DFT results

hafnium titanium nitride (HfTi2N3) (space group C2/c, no. 15); r2SCAN; unit cell volume (48 atoms) 492.5 Å³; volume per atom 10.26 Å³
MgNi15Si8O32 (space group C2/m); r²SCAN+U; unit cell volume 1046 Å³; number of formula units Z 2; volume per atom 9.340 Å³
Hg3S2Te (space group C2, no. 5); PET-OMat-S+D3(BJ) (machine-learned potential); unit cell volume 314.5 Å³; number of formula units Z 2; volume per atom 26.21 Å³
matlockite-type BaFI (space group P4/nmm, no. 129); PET-MAD-S 1.6 (machine-learned potential); unit cell volume 175.4 Å³; number of formula units Z 2
B2 NiAl (space group Pm-3m); PBE+D2; unit cell volume (2 atoms) 23.47 Å³; volume per atom 11.74 Å³
VW2NbSi8 (space group P4/mmm); HSE06; unit cell volume 161.0 Å³; number of formula units Z 1
lanthanum indium silicide (LaInSi2) (space group P-3m1, no. 164); MACE-MPA-0 (machine-learned potential); unit cell volume (8 atoms) 189.0 Å³
Pd3Au2Ga2 intermetallic (space group C2/m, no. 12); HISS; unit cell volume (Z = 2) 223.6 Å³
beryllium zinc mercury sulfide (Be2ZnHgS4) (space group P-42m, no. 111); PBEsol+U; unit cell volume 141.4 Å³; number of formula units Z 1
strontium mercury phosphide (Sr2HgP2) (space group I4/mmm, no. 139); r2SCAN; unit cell volume (10 atoms) 311.3 Å³; volume per atom 31.13 Å³
HfZrSn2Te8 (space group I-4m2); r²SCAN+SOC; unit cell volume 844.2 Å³; number of formula units Z 2; volume per atom 35.17 Å³
Li2SiO3 (space group Cmc2_1, no. 36); rev-vdW-DF2; unit cell volume (24 atoms) 237.8 Å³
ilmenite-type MgSnO3 (space group R-3, no. 148); PET-MAD-S 1.6 (machine-learned potential); unit cell volume (hexagonal axes, Z = 6) 338.9 Å³
calcium zinc uranium oxide (CaZnUO5) (space group C2/c, no. 15); r2SCAN; unit cell volume (Z = 4) 465.6 Å³; volume per atom 14.55 Å³
K5AgO2Te (space group P4/mmm, no. 123); PBEsol; unit cell volume (Z = 1) 264.0 Å³
K3CoTa4Si2O17 (space group C2/m, no. 12); r2SCAN; unit cell volume 599.4 Å³; number of formula units Z 2
FeB-type HfSi (space group Pnma, no. 62); PBEsol; unit cell volume (8 atoms) 134.2 Å³
MoNi2Al intermetallic (space group P4/mmm, no. 123); LDA; unit cell volume 47.35 Å³; number of atoms in the cell 4
MgSiO3 (space group Pbcn); MACE-MPA-0 (machine-learned potential); unit cell volume 447.0 Å³; number of formula units Z 8; volume per atom 11.17 Å³
xenotime-type ScAsO4; PET-OMAD-S (machine-learned potential); unit cell volume (Z = 4) 280.3 Å³
O3-NaCoO2 (space group R-3m); PBE; unit cell volume (hexagonal axes, Z = 3) 116.2 Å³
TlYBeBr7 (space group P-3); r²SCAN+rVV10; unit cell volume 604.0 Å³; number of formula units Z 2
MgCl2 (space group Pmma); r²SCAN+D4; unit cell volume 136.5 Å³; number of atoms in the cell 6
magnesium cobalt nickel phosphide (Mg2Co3Ni9P7) (space group P-6, no. 174); r2SCAN; unit cell volume (Z = 1) 245.3 Å³; volume per atom 11.68 Å³
LiZrSiAs (space group P4/nmm, no. 129); r2SCAN; unit cell volume (8 atoms) 133.7 Å³
CsAcS2 (space group P63/mmc); SCAN+rVV10; unit cell volume (Z = 2) 274.6 Å³
bismuth tin molybdenum oxide (BiSnMoO6) (space group P4_2nm, no. 102); r²SCAN+U; unit cell volume 237.6 Å³; number of atoms in the cell 18; volume per atom 13.20 Å³
pyrophanite (MnTiO3) (space group R-3); PBEsol; unit cell volume (hexagonal axes, 30 atoms) 317.1 Å³
PbFCl-type BiOBr; r²SCAN+D3(BJ); unit cell volume 125.7 Å³; number of atoms in the cell 6; volume per atom 20.94 Å³
Pd4ZnCuAl2 (space group Cmmm); HSEsol; unit cell volume 216.3 Å³; number of atoms in the cell 16
sodium strontium actinium telluride (NaSr2AcTe4) (space group P2/m, no. 10); LDA; unit cell volume (Z = 1) 278.4 Å³
Ge2N2O (space group Imm2); r2SCAN; unit cell volume 138.2 Å³; number of formula units Z 2